DFT results

Calculations on Nb$_{3}$WMn$_{8}$ (space group #156) with DFT (r2SCAN) yield an E$_{coh}$ of 4.44 eV per atom, an electronic DOS g(E$_{F}$) of 0.66 per eV per atom, a bare linear specific-heat coefficient γ$_{b}$ of 18.6 mJ/(mol K²), a density ρ of 8.69 g/cm³ and a formation energy E$_{f}$ calculated with spin–orbit coupling (SOC) of -0.012 eV per atom.

With DFT (r2SCAN), we obtain for CoIn$_{5}$ (space group #140) an E$_{coh}$ of 2.74 eV per atom, an electronic DOS g(E$_{F}$) of 0.48 per eV per atom, a bare linear specific-heat coefficient γ$_{b}$ of 6.78 mJ/(mol K²) and a density ρ of 7.92 g/cm³.

With r2SCAN+rVV10, we obtain for HI2 (space group C2/m) an E$_{coh}$ of 1.67 eV per atom, an electronic DOS g(E$_{F}$) of 0.17 per eV per atom, a bare linear specific-heat coefficient γ$_{b}$ of 1.17 mJ/(mol K²), a density ρ of 3.85 g/cm³ and a formation energy E$_{f}$ calculated with spin–orbit coupling (SOC) of 0.077 eV per atom.

With DFT (r2SCAN), we obtain for In$_{8}$Bi (space group #139) an E$_{coh}$ of 2.36 eV per atom, an electronic DOS g(E$_{F}$) of 0.45 per eV per atom, a bare linear specific-heat coefficient γ$_{b}$ of 9.54 mJ/(mol K²), a density ρ of 7.61 g/cm³ and a formation energy E$_{f}$ calculated with spin–orbit coupling (SOC) of 0.025 eV per atom.

Calculations on MgIn$_{6}$Ga (space group #123) with DFT (r2SCAN) yield an E$_{coh}$ of 2.37 eV per atom, an electronic DOS g(E$_{F}$) of 0.34 per eV per atom, a bare linear specific-heat coefficient γ$_{b}$ of 6.32 mJ/(mol K²) and a density ρ of 6.68 g/cm³.

With r2SCAN+rVV10, we obtain for Bi$_{8}$Te$_{3}$ (space group #166) an E$_{coh}$ of 2.66 eV per atom, an electronic DOS g(E$_{F}$) of 0.06 per eV per atom, a bare linear specific-heat coefficient γ$_{b}$ of 1.4 mJ/(mol K²), a density ρ of 8.85 g/cm³ and a formation energy E$_{f}$ calculated with spin–orbit coupling (SOC) of -0.096 eV per atom.

Calculations on SrCa$_{2}$Au (space group #62) with DFT (r2SCAN) yield an E$_{coh}$ of 2.82 eV per atom, an electronic DOS g(E$_{F}$) of 0.77 per eV per atom, a bare linear specific-heat coefficient γ$_{b}$ of 7.28 mJ/(mol K²), a density ρ of 4.30 g/cm³ and a formation energy E$_{f}$ calculated with spin–orbit coupling (SOC) of -0.478 eV per atom.

With DFT (r2SCAN), we obtain for Hf$_{3}$V$_{2}$Al$_{6}$ (space group #59) an E$_{coh}$ of 4.94 eV per atom, an electronic DOS g(E$_{F}$) of 0.47 per eV per atom, a bare linear specific-heat coefficient γ$_{b}$ of 12.3 mJ/(mol K²), a density ρ of 7.02 g/cm³ and a formation energy E$_{f}$ calculated with spin–orbit coupling (SOC) of -0.401 eV per atom.

Calculations on Cr$_{3}$Pt$_{5}$ (space group #65) with DFT (r2SCAN) yield an E$_{coh}$ of 5.26 eV per atom, an electronic DOS g(E$_{F}$) of 0.85 per eV per atom, a bare linear specific-heat coefficient γ$_{b}$ of 16.00 mJ/(mol K²), a density ρ of 16.1 g/cm³ and a formation energy E$_{f}$ calculated with spin–orbit coupling (SOC) of -0.390 eV per atom.

With DFT (r2SCAN), we obtain for In (space group #166) an E$_{coh}$ of 2.40 eV per atom, an electronic DOS g(E$_{F}$) of 0.39 per eV per atom, a bare linear specific-heat coefficient γ$_{b}$ of 0.93 mJ/(mol K²) and a density ρ of 7.02 g/cm³. Experimentally, In (I4/mmm) has a Sommerfeld coefficient of 1.59 mJ/(mol K²) (normal state, low-temperature calorimetry). Experimentally, In (face-centred tetragonal, I4/mmm) has a density of 7.31 g/cm³ (293 K). Experimentally, In (tetragonal, I4/mmm) has a cohesive energy of 2.52 eV per atom.

With r2SCAN+rVV10, we obtain for RbAm2SbS8 (space group Cm) an E$_{coh}$ of 3.89 eV per atom, an electronic DOS g(E$_{F}$) of 0.31 per eV per atom, a bare linear specific-heat coefficient γ$_{b}$ of 8.6 mJ/(mol K²), a density ρ of 5.16 g/cm³ and a formation energy E$_{f}$ calculated with spin–orbit coupling (SOC) of -1.130 eV per atom.

With DFT (r2SCAN), we obtain for CeSi (space group #62) an E$_{coh}$ of 5.06 eV per atom, an electronic DOS g(E$_{F}$) of 1.15 per eV per atom, a bare linear specific-heat coefficient γ$_{b}$ of 5.42 mJ/(mol K²) and a density ρ of 5.71 g/cm³. Measurements on it find a Sommerfeld coefficient of 22 mJ/(mol K²) (FeB type, low-temperature value, magnetically ordered state) and a density of 5.67 g/cm³ (X-ray density).

Calculations on Cs$_{3}$PaNp$_{2}$Te$_{6}$ (space group #12) with r2SCAN+rVV10 yield an E$_{coh}$ of 4.18 eV per atom, an electronic DOS g(E$_{F}$) of 0.50 per eV per atom, a bare linear specific-heat coefficient γ$_{b}$ of 14.0 mJ/(mol K²), a density ρ of 6.38 g/cm³ and a formation energy E$_{f}$ calculated with spin–orbit coupling (SOC) of -1.302 eV per atom.

With DFT (r2SCAN), we obtain for V$_{4}$GaAl (space group #123) an E$_{coh}$ of 4.42 eV per atom, an electronic DOS g(E$_{F}$) of 1.05 per eV per atom, a bare linear specific-heat coefficient γ$_{b}$ of 14.82 mJ/(mol K²) and a density ρ of 5.92 g/cm³.

With DFT (r2SCAN), we obtain for V$_{4}$Al$_{5}$ (space group #139) an E$_{coh}$ of 4.31 eV per atom, an electronic DOS g(E$_{F}$) of 0.42 per eV per atom, a bare linear specific-heat coefficient γ$_{b}$ of 9.00 mJ/(mol K²) and a density ρ of 4.24 g/cm³.